DFT results

Crystal; Symmetry; Theory; Result
Co2Sr3O6; C2; r²SCAN+U; "Drude plasma energy ħΩ_p 1.82 eV; Fermi velocity vF (rms) 4.93 ×10⁵ m/s; bulk resistivity × electron mean free path 73.7 ×10⁻¹⁶ Ω m²; minimum plasma frequency 0.04 eV; max. plasma freq. 3.14 eV; ρλ product along the best axis 24.6 ×10⁻¹⁶ Ω m²"
Al3Ru2Mg; P4/mmm; SCAN; D(E) averaged from about 0.2 eV below to about 0.2 eV above EF 0.213 states/eV per atom